## Ba3As2 (barium arsenide) [P-3m1, No. 164]
r2SCAN+rVV10 results
shortest Ba–As bond length: 3.27 Å

## Fe2B2O5 (iron pyroborate) [P-1, No. 2]
RPBE results
local spin moment on Fe: 3.39 Bohr magnetons

## cesium cadmium gallium fluoride CsCdGaF6 [Pnma, No. 62]
DFT-HSE06 results
theoretical Eg^dir: 6.26 eV
ρ: 4.73 g/cm3
energy relative to competing phases: -30 meV atom⁻¹

## Sr-Co-Ru compound Sr8Co3Ru [Pm-3m, No. 221]
PBEsol+SOC results
density of states N(E) averaged over approximately EF ± 0.4 eV: 1.848 states/eV per atom
largest atomic spin magnetic moment: 0.862 Bohr magnetons
max. abs. orbital moment on a single atom: 0.175 Bohr magnetons

## InOBr [Pmmn], holes
r2SCAN + SOC results
Seebeck coefficient α for a doping density of 1e+18/cm³ at 600 K: 756 μV K⁻¹
Seebeck coefficient α for a doping density of 1e+19/cm³ at 600 K: 558 μV K⁻¹
Seebeck coefficient α for a doping density of 1e+20/cm³ at 600 K: 363 μV K⁻¹
Seebeck coefficient α for a doping density of 1e+21/cm³ at 600 K: 185 μV K⁻¹

## C12H9ClMnN8 [P-1, No. 2]
r2SCAN+rVV10 results
elastic modulus c24: -1.3 GPa
elastic modulus c25: 1.2 GPa
elastic modulus c26: -5.0 GPa
elastic modulus c34: 2.7 GPa
elastic modulus c35: 5.6 GPa
elastic modulus c36: -0.3 GPa

## lanthanum indium oxide La2InO2 [I4/mmm, No. 139]
r2SCAN shifted to the HSE06 gap results
static index of refraction (electronic only): 6.22
electronic contribution to the dielectric constant: 38.7
optical constant n at 589 nm: 2.33
Δn(λ → ∞): 4.145
birefringence Δn at 589 nm: 1.284
direct absorption onset at α = 1 μm⁻¹: 0.27 eV

## non-crystalline 59Ta2O5·22Y2O3·19Al2O3
r2SCAN+rVV10 results
remark: a learned potential made the glass; this method failed its lab check; its conductivities tend to be low
thermal conductivity at 100 K from Allen-Feldman theory: 0.374 W/(m K)
thermal conductivity at 150 K from Allen-Feldman theory: 0.508 W/(m K)
thermal conductivity at 200 K from Allen-Feldman theory: 0.606 W/(m K)
thermal conductivity at 250 K from Allen-Feldman theory: 0.678 W/(m K)
thermal conductivity at 400 K from Allen-Feldman theory: 0.800 W/(m K)
thermal conductivity at 500 K from Allen-Feldman theory: 0.840 W/(m K)

## ZnIn2GeN4 [I-42m, No. 121]
r2SCAN + SOC results
remark: The undoped crystal's own electrons and holes change the coefficient by 10 μV/K or more up to 10¹⁹ per cm³ at 900 K, and the second set's often at heavier doping and lower temperature too. Those values hang on the gap, and on giving electrons and holes the same relaxation time. r2SCAN usually makes a gap too narrow. HSE06 gives these bands a gap of 1.54 eV
intrinsic Seebeck coefficient at 600 K: -496 μV K⁻¹
intrinsic Seebeck coefficient at 900 K: -317 μV K⁻¹

## V-W-Mo compound V6WMo2 [Fmmm, No. 69]
DFT-r2SCAN results
DOS at EF: 1.05 per eV per atom

## Sc-Cu-Ag compound Sc2Cu3Ag [P4mm, No. 99]
DFT-r2SCAN results
lightness (L*): 74
a*: -5
b* (CIELAB color): -1
C*: 5

## Y-Zn compound Y5Zn [P4/mmm, No. 123], (101)-oriented surface, t_film = 10.2 Å
optPBE-vdW results
density of states N(E) averaged over approximately EF ± 0.2 eV: 1.533 states/eV per atom

## sodium strontium plutonium bromide Na2SrPuBr8 [P2/m, No. 10]
r2SCAN+rVV10 results
E above hull: 51 meV atom⁻¹
E_coh: 3.46 eV/atom
ρ: 4.23 g/cm3
formation energy with SOC: -1.819 eV/atom

## Y-Al compound Y8Al [I4/mmm, No. 139]
DFT-r2SCAN results
plasma frequency ωp: 1.51 eV
root-mean-square Fermi velocity: 1.60 ×10⁵ m/s
λ × ρ0: 36.7 ×10⁻¹⁶ Ω m²
smallest intraband plasma frequency: 1.35 eV
ωp,max: 1.78 eV
product of resistivity and electron mean free path along the most favourable axis: 26.6 ×10⁻¹⁶ Ω m²

## Er3Ni6Al2 [Im-3m]
DFT-r2SCAN results
plasma frequency ωp: 2.31 eV
root-mean-square Fermi velocity: 2.52 ×10⁵ m/s
λ × ρ0: 26.8 ×10⁻¹⁶ Ω m²

## ordered SrMg1.5Cd0.5 [R-3m, No. 166]
DFT-r2SCAN results
average Bader volume of Sr: 23.9 Å^3
average Bader volume of Mg: 28.1 Å^3
average Bader volume of Cd: 48.8 Å^3

## orthorhombic tetraindium tritelluride (100) on a hexagonal BaAgP(0001) substrate
r2SCAN+rVV10 results
ideal work of separation: 1.06 J m⁻²
shortest nearest-neighbor distance across the interface: 2.89 Å
interfacial dipole: 2.82 eV

## tantalum gold carbide Ta4AuC3 [P6_3/mmc, No. 194]
DFT-r2SCAN results
DOS at EF: 0.41 per eV per atom

## rhombohedral LaAlO3 [R-3c], +2% biaxial strain in the (10-10) plane
HSE06+BSE results
RI at 589 nm (incl. excitons): 2.141
experiment: unstrained LaAlO3 (R-3c): refractive index 2 (single crystal, at 611 nm)

## Ca3N2 [P-3m1], (10-11) surface, 14.8 Å film
DFT (LDA) results
E_surf: 0.84 J m⁻²

## Sr-Ac-Pt compound SrAcPt2 [Amm2, No. 38]
DFT-r2SCAN results
Sr 4d PDOS at EF (states/eV/Sr atom): 0.38
Ac 6d PDOS at EF (states/eV/Ac atom): 0.66
Ac 5f PDOS at EF (states/eV/Ac atom): 0.10
Pt 5d PDOS at EF (states/eV/Pt atom): 0.11

## Y-Mg-Pd-Zn compound Y3Mg3Pd2Zn [P-62m, No. 189]
DFT-r2SCAN results
DOS at EF: 0.77 per eV per atom

## Y-Ru-Ir compound Y5RuIr2 [Pbam, No. 55]
DFT-r2SCAN results
bulk resistivity times mean free path along the axis where the product is largest: 34.8 ×10⁻¹⁶ Ω m²

## lanthanum iridium phosphide LaIr2P2 [I4/mmm, No. 139]
DFT-r2SCAN results
plasma frequency ωp: 5.64 eV
root-mean-square Fermi velocity: 7.83 ×10⁵ m/s
λ × ρ0: 12.7 ×10⁻¹⁶ Ω m²
smallest intraband plasma frequency: 4.55 eV
ωp,max: 6.10 eV
product of resistivity and electron mean free path along the most favourable axis: 11.8 ×10⁻¹⁶ Ω m²

## strontium tin telluride SrSnTe2 [R-3m, No. 166]
HSEsol results
theoretical Eg (direct): 1.586 eV

## KH2SCl [Pmma, No. 51]
r2SCAN+rVV10 results
hole effective mass along a: 0.98 m0
hole effective mass along [001]: 6.9 m0
hole mass along the b-axis: 32 m0

## barium strontium oxide BaSr2O3 [C2/c, No. 15]
rigid-ion Morse (force field) results
modulus of rigidity (Hill average): 36.28 GPa
VRH Young's modulus: 92.36 GPa
highest Γ-point phonon frequency of the simulation cell: 452.9 1/cm
total-energy difference E − E(ordered Immm): -0.646 meV atom⁻¹
polycrystalline Poisson's ratio ν (Hill average): 0.273
longitudinal wave velocity of the polycrystalline aggregate: 4.610 km s⁻¹

## skutterudite rhodium triantimonide
PBE0 results
theoretical VBM–CBM gap: 0.74 eV

## 4Ha-niobium diselenide
r2SCAN+D3(BJ) results
density of states N(E) averaged over approximately EF ± 0.4 eV: 0.710 states/eV per atom

## Sc6P2S [P2_1/c, No. 14]
DFT-r2SCAN results
plasma frequency ωp: 1.69 eV
root-mean-square Fermi velocity: 1.57 ×10⁵ m/s
λ × ρ0: 29.7 ×10⁻¹⁶ Ω m²
smallest intraband plasma frequency: 1.61 eV
ωp,max: 1.78 eV
product of resistivity and electron mean free path along the most favourable axis: 25.7 ×10⁻¹⁶ Ω m²

## Fe2Mo2O7(SeO3)2·H2O [C2/c, No. 15]
r2SCAN+U results
Se 4p PDOS per atom integrated over occupied states: 2.1
barycentre of the filled part of the Se 4p band referenced to the valence band edge Ev: -4.63 eV
O 2p PDOS per atom integrated over occupied states: 4.9
barycentre of the filled part of the O 2p band referenced to the valence band edge Ev: -2.72 eV

## Zr-Pd-In compound ZrPdIn [P6_3/mmc, No. 194]
DFT-r2SCAN results
elastic shear modulus: 45.4 GPa
elastic modulus: 122 GPa
negative ratio of transverse to axial strain: 0.34
ρ: 9.12 g/cm3
K: 125 GPa
AU: 0.71